## Zr3Zn4Sn2 (space group C2/m)
r2SCAN results
unscreened plasma energy of free electrons: 2.41 eV
least unscreened plasma energy over polarisations: 1.79 eV
lowest plasmon: 15.50 eV
sunlight absorbed by an opaque piece: 48 %
daylight through a 10 nm film: 26 %
width of hyperbolic range: 0.00 eV

## PtNiCa (space group No. 74)
r2SCAN results
unscreened plasma energy of free electrons: 3.98 eV
least unscreened plasma energy over polarisations: 3.68 eV
lowest plasmon: 10.33 eV
plasmonic quality −ε1/ε2 at 633 nm: 0.39
sunlight absorbed by an opaque piece: 38 %
daylight through a 10 nm film: 31 %

## SnPd2Ca2 (space group No. 71)
r2SCAN results
unscreened plasma energy of free electrons: 4.59 eV
least unscreened plasma energy over polarisations: 2.19 eV
lowest plasmon: 10.83 eV
plasmonic quality −ε1/ε2 at 633 nm: 0.57
sunlight absorbed by an opaque piece: 39 %
daylight through a 10 nm film: 42 %

## Zn5Pt6Pd (space group No. 71)
r2SCAN results
unscreened plasma energy of free electrons: 5.56 eV
least unscreened plasma energy over polarisations: 5.07 eV
plasmonic quality −ε1/ε2 at 633 nm: 0.21
sunlight absorbed by an opaque piece: 35 %
daylight through a 10 nm film: 23 %
width of hyperbolic range: 0.00 eV

## Bi2La4AsN2 (space group No. 12)
r²SCAN+rVV10 results
unscreened plasma energy of free electrons: 2.08 eV
least unscreened plasma energy over polarisations: 0.64 eV
lowest plasmon: 12.27 eV
sunlight absorbed by an opaque piece: 68 %
daylight through a 10 nm film: 54 %
width of hyperbolic range: 0.56 eV

## Ca2PdPtGe4 (space group Amm2)
r2SCAN results
unscreened plasma energy of free electrons: 4.61 eV
least unscreened plasma energy over polarisations: 4.34 eV
lowest plasmon: 13.09 eV
sunlight absorbed by an opaque piece: 46 %
daylight through a 10 nm film: 31 %
width of hyperbolic range: 0.00 eV

## CuPd2Hf (space group No. 59)
r2SCAN results
unscreened plasma energy of free electrons: 5.11 eV
least unscreened plasma energy over polarisations: 4.16 eV
lowest plasmon: 11.25 eV
sunlight absorbed by an opaque piece: 46 %
daylight through a 10 nm film: 24 %
width of hyperbolic range: 0.00 eV

## BaCaAg4 (space group P6/mmm)
r2SCAN results
unscreened plasma energy of free electrons: 4.28 eV
least unscreened plasma energy over polarisations: 3.10 eV
lowest plasmon: 8.07 eV
plasmonic quality −ε1/ε2 at 633 nm: 0.84
sunlight absorbed by an opaque piece: 36 %
daylight through a 10 nm film: 43 %

## Al5IrCa (space group No. 123)
r2SCAN results
unscreened plasma energy of free electrons: 4.52 eV
least unscreened plasma energy over polarisations: 3.87 eV
lowest plasmon: 15.91 eV
plasmonic quality −ε1/ε2 at 633 nm: 0.06
sunlight absorbed by an opaque piece: 41 %
daylight through a 10 nm film: 21 %

## AlAu4Ag4 (space group No. 139)
r2SCAN results
unscreened plasma energy of free electrons: 7.39 eV
least unscreened plasma energy over polarisations: 7.05 eV
plasmonic quality −ε1/ε2 at 633 nm: 3.3
sunlight absorbed by an opaque piece: 17 %
daylight through a 10 nm film: 48 %
width of hyperbolic range: 0.00 eV

## Ir2Rh6Mo (space group No. 12)
r2SCAN results
unscreened plasma energy of free electrons: 5.10 eV
least unscreened plasma energy over polarisations: 4.50 eV
lowest plasmon: 9.30 eV
plasmonic quality −ε1/ε2 at 633 nm: 0.66
sunlight absorbed by an opaque piece: 21 %
daylight through a 10 nm film: 8 %

## Sn4Au2La3 (space group No. 12)
r2SCAN results
unscreened plasma energy of free electrons: 2.50 eV
least unscreened plasma energy over polarisations: 1.97 eV
lowest plasmon: 12.21 eV
sunlight absorbed by an opaque piece: 49 %
daylight through a 10 nm film: 28 %
width of hyperbolic range: 0.00 eV

## MgTi3N4 (space group Cmmm)
r2SCAN results
unscreened plasma energy of free electrons: 5.10 eV
least unscreened plasma energy over polarisations: 4.97 eV
lowest plasmon: 11.71 eV
sunlight absorbed by an opaque piece: 49 %
daylight through a 10 nm film: 68 %
width of hyperbolic range: 0.00 eV

## Al2CuMn (space group No. 123)
r2SCAN results
unscreened plasma energy of free electrons: 6.21 eV
least unscreened plasma energy over polarisations: 5.81 eV
lowest plasmon: 17.57 eV
sunlight absorbed by an opaque piece: 41 %
daylight through a 10 nm film: 25 %
width of hyperbolic range: 0.00 eV

## GaAuSb (space group No. 2)
r2SCAN results
unscreened plasma energy of free electrons: 5.82 eV
least unscreened plasma energy over polarisations: 3.93 eV
lowest plasmon: 13.10 eV
plasmonic quality −ε1/ε2 at 633 nm: 0.66
sunlight absorbed by an opaque piece: 26 %
daylight through a 10 nm film: 15 %

## Ga2ZnRh3 (space group No. 164)
r2SCAN results
unscreened plasma energy of free electrons: 5.08 eV
least unscreened plasma energy over polarisations: 4.70 eV
lowest plasmon: 19.17 eV
sunlight absorbed by an opaque piece: 46 %
daylight through a 10 nm film: 26 %
width of hyperbolic range: 0.00 eV